First-principles data

When MnMoCo2 (space group P4/mmm) is calculated with AM05, the magnetic moment is 1.04 μB/formula unit.
When Hf2CrMoN2 (space group No. 38) is calculated with PBEsol (remark: doubtful; another spin order may be lower), the magnetic moment is 0.84 μB/formula unit.
When Y35ScMo6O72 (space group No. 1) is calculated with r2SCAN, the magnetic moment is 0.00 μB/formula unit.
When RaBaAlNbO6 (space group No. 216) is calculated with r2SCAN, the magnetic moment is 0.00 μB/formula unit.
When Cs2PtI4Cl2 (space group No. 136) is calculated with r2SCAN, the magnetic moment is 0.00 μB/formula unit.
When FePd6Cu5 (space group Cmmm) is calculated with r2SCAN, the magnetic moment is 4.41 μB/formula unit.
We ran PBEsol+SOC on WCu5 (space group No. 155) and found that its magnetic moment is 0.31 μB/formula unit.
When Li2MgNi3O8 (space group No. 186) is calculated with r2SCAN, the magnetic moment is 0.00 μB/formula unit.